| Crystal | Space group | Method | Result |
|---|---|---|---|
| ScAlO3 perovskite | Pnma | PBE0 | unit cell volume 185.0 Å³; number of atoms in the cell 20 |
| GeC | Cm | MACE-MPA-0 (machine-learned potential) | unit cell volume (16 atoms) 208.6 Å³ |
| Y₂InBiO₇ | Ama2 | MACE-MPA-0 (machine-learned potential) | unit cell volume 611.4 Å³; number of formula units Z 4 |
| Cs4LiPu3O12 | I4/m | r2SCAN+U | unit cell volume (40 atoms) 683.2 Å³ |
| SrCa₂Pd₂ | P4/mbm | DFT-PBEsol | unit cell volume 256.9 Å³; number of formula units Z 2 |
| ZrPtSi | F4̄3m | DFT-r2SCAN | unit cell volume (12 atoms) 227.7 Å³ |
| ErMoO₄ | P4/nmm | DFT-r2SCAN | unit cell volume 156.0 Å³; number of formula units Z 2; volume per atom 13.00 Å³ |
| brookite TiO₂ | - | DFT-PBE | unit cell volume 262.6 Å³; number of atoms in the cell 24 |
| HfW2O6 | C2 | DFT-PBE | unit cell volume 253.8 Å³; number of formula units Z 2; volume per atom 14.10 Å³ |
| SrPdAs₂O₆ | R3m | DFT-r2SCAN | unit cell volume (hexagonal axes) 503.7 Å³; number of formula units Z 3 |
| Re₃S₃Se₂Te | P3m1 | rev-vdW-DF2 | unit cell volume 175.7 Å³; number of atoms in the cell 9; volume per atom 19.53 Å³ |
| CsBa₂Pu₂O₆F | Cmcm | r2SCAN+rVV10 | unit cell volume 884.2 Å³; number of atoms in the cell 48 |